DFT results

With r2SCAN, we obtain for sodium bifluoride [R-3m, no. 166] a cell volume (hexagonal axes, 12 atoms) of 139.4 Å³. With PBEsol, we obtain for Cr2NbMoN4 [P3m1, no. 156] a cell volume of 72.50 Å³, a number of formula units Z of 1 and a volume per atom of 9.062 Å³. Calculations on CuAg3In2 [P1] with r2SCAN+rVV10 yield a cell volume of 105.5 Å³ and a number of atoms in the cell of 6. With r2SCAN+rVV10, we obtain for Ca3Sc2Si3O12 [Ia-3d] a cell volume (160 atoms) of 1819 Å³. With PBEsol, we obtain for KAlNb2O6 [I-42m] a cell volume of 232.0 Å³, a number of formula units Z of 2 and a volume per atom of 11.60 Å³. Calculations on smithsonite (zinc carbonate) with PBE yield a cell volume (hexagonal axes, Z = 6) of 294.4 Å³. With GAM, we obtain for HfNb2CN2 [Immm] a cell volume (12 atoms) of 135.7 Å³. Calculations on ordered In0.5Ga0.5P0.5As0.5 [Cm, no. 8] with PET-OMAD-S+D3(BJ) (machine-learned potential) yield a cell volume (16 atoms) of 373.4 Å³ and a volume per atom of 23.34 Å³. Calculations on B2CSe [I-42d] with PBEsol yield a cell volume of 155.7 Å³, a number of formula units Z of 4 and a volume per atom of 9.733 Å³. With HISS, we obtain for Ba3SrSi2S8 [C2, no. 5] a cell volume of 771.3 Å³ and a number of formula units Z of 2. With HISS, we obtain for Cd5Se4Te [R-3m, no. 166] a cell volume (hexagonal axes) of 711.5 Å³ and a number of formula units Z of 3. Calculations on Fe7N2 [C2221] with r2SCAN yield a cell volume of 382.3 Å³ and a number of atoms in the cell of 36. With r2SCAN+rVV10, we obtain for 4Hb-tantalum diselenide a cell volume of 264.5 Å³ and a number of atoms in the cell of 12. With PBEsol, we obtain for CoTiCu2 [Pmmm, no. 47] a cell volume (Z = 1) of 47.66 Å³. Calculations on CaAu3In2 [P6/mmm] with r2SCAN yield a cell volume (6 atoms) of 134.3 Å³. With r2SCAN, we obtain for RbKC2 [Pnma, no. 62] a cell volume of 405.4 Å³, a number of formula units Z of 4 and a volume per atom of 25.34 Å³. Calculations on K2CdGeSe4 [I-4, no. 82] with LDA yield a cell volume of 455.5 Å³ and a number of formula units Z of 2. With PBEsol, we obtain for body-centered cubic nickel a cell volume (2 atoms) of 20.91 Å³. With r2SCAN, we obtain for Be2InSi2N5 [Pna21, no. 33] a cell volume (40 atoms) of 381.2 Å³. Calculations on Ti8O2N3 [C2/m, no. 12] with r2SCAN yield a cell volume of 297.7 Å³, a number of atoms in the cell of 26 and a volume per atom of 11.45 Å³. Calculations on Cu3HfTa3O12 [R-3, no. 148] with r2SCAN yield a cell volume (hexagonal axes, 57 atoms) of 653.8 Å³. Calculations on Hg9(AsO4)4 [R3c, no. 161] with r2SCAN yield a cell volume (hexagonal axes, Z = 6) of 2659 Å³ and a volume per atom of 15.28 Å³. Calculations on alpha-aluminum hydride with LDA yield a cell volume (hexagonal axes) of 187.4 Å³ and a number of formula units Z of 6. With r2SCAN, we obtain for strontium yttrium ruthenate [P4/mmm, no. 123] a cell volume of 142.3 Å³ and a number of formula units Z of 1.